At the GFN1-xTB (tight binding) level, Ga5AlP6 [#156] shows a unit cell volume of 267.8 Å³ and a number of formula units Z of 1. At the MS2 level, GaP [P-6m2] shows a cell volume of 34.85 Å³ and a number of formula units Z of 1. At the PET-OMat-S (machine-learned potential) level, BeNaAgSiSe4 [#82] shows a unit cell volume of 377.2 Å³ and a number of atoms in the cell of 16. According to DFT-LDA, Ge2N2O [Cmc21] has a cell volume of 272.8 Å³ and a number of atoms in the cell of 20. According to DFT-LDA, Sr2HgGe [#225] has a volume of the conventional unit cell (Z = 4) of 441.5 Å³. According to MACE-MPA-0 (machine-learned potential), KAl2TaO6 [#148] has a volume of the conventional unit cell (hexagonal axes, 30 atoms) of 376.3 Å³. At the r2SCAN+D4 level, IrTaF9 [P-1] shows a unit-cell volume of 308.9 Å³ and a number of atoms in the cell of 22. At the DFT (PBE) level, HfZrMoN3 [Imm2] shows a cell volume (12 atoms) of 143.4 Å³. According to r2SCAN+rVV10, Bi2O2BrCl3 [#11] has a conventional cell volume of 348.3 Å³ and a number of formula units Z of 2. At the DFT (PBEsol) level, Mg2HfTiN4 [#10] shows a volume of the unit cell of 83.31 Å³ and a number of formula units Z of 1. At the EAM (force field) level, PdNi [#59] shows a unit cell volume of 52.58 Å³ and a number of formula units Z of 2. At the r2SCAN+rVV10 level, Sc4TeS2 [Cmcm] shows a volume of the unit cell of 565.0 Å³ and a number of formula units Z of 4. According to DFT-LDA, MgFePd2 [#47] (remark: not the ground state) has a unit cell volume of 55.55 Å³ and a number of formula units Z of 1. At the r2SCAN+D3(BJ)+SOC level, In2Ga4NP4As [#1] shows a unit cell volume of 242.9 Å³, a number of atoms in the cell of 12 and a volume per atom of 20.24 Å³. At the DFT (PBEsol) level, Ba3In2Ge2 [#71] shows a volume of the conventional unit cell of 464.4 Å³ and a number of formula units Z of 2. At the r2SCAN+D3(BJ) level, C6H16Al2Cl4N2 [#2] shows a cell volume V of 335.4 Å³, a number of atoms in the cell of 30 and a volume per atom of 11.18 Å³. According to DFT (PBEsol), Hf3TaRh2 [P4/mmm] has a unit-cell volume (Z = 1) of 105.9 Å³. According to revPBE, KEuPSe4 [#11] has a unit cell volume (Z = 2) of 459.9 Å³. At the r2SCAN meta-GGA level, W2CoNiP4 [#164] shows a cell volume V of 105.8 Å³ and a number of formula units Z of 1. At the r2SCAN meta-GGA level, PbWO3(SeO3) [#2] shows a unit cell volume of 532.4 Å³ and a number of atoms in the cell of 36. At the PET-OMat-S (machine-learned potential) level, YbNiGa [Pnma] shows a volume of the unit cell of 206.6 Å³ and a number of formula units Z of 4. At the r2SCAN meta-GGA level, Li6Pt2Cu [R-3m] shows a unit cell volume (hexagonal axes, Z = 3) of 359.6 Å³. At the DFT (PBEsol) level, ordered Ge0.25Si0.75O2 [#5] shows a unit cell volume of 354.6 Å³, a number of atoms in the cell of 24 and a volume per atom of 14.77 Å³. At the DFT (PBEsol) level, Th2Ag [#140] shows a unit cell volume of 321.3 Å³ and a number of atoms in the cell of 12. According to DFT-LDA, CaBGeP [#129] has a volume of the unit cell (Z = 2) of 138.1 Å³. At the r2SCAN meta-GGA level, Ta2NiSi2 [P4/mbm] shows a conventional cell volume of 141.5 Å³ and a number of atoms in the cell of 10. According to r2SCAN meta-GGA, AlMo5 [#65] has a conventional cell volume of 185.7 Å³ and a number of atoms in the cell of 12. At the HISS level, FePt2Ni2 [#12] shows a cell volume V (Z = 2) of 134.3 Å³. According to r2SCAN+U, K3MoO4 [#11] has a volume of the conventional unit cell of 318.2 Å³ and a number of formula units Z of 2. At the DFT-LDA level, Ta2O5 [#65] shows a cell volume (Z = 2) of 187.8 Å³ and a volume per atom of 13.41 Å³. According to r2SCAN meta-GGA, Ba2Te2SeS [P1] has a volume of the unit cell of 221.0 Å³ and a number of atoms in the cell of 6. According to PBE+D3(BJ), ordered W0.75Mo0.25S2 [#187] has a volume of the conventional unit cell of 208.8 Å³, a number of atoms in the cell of 12 and a volume per atom of 17.40 Å³.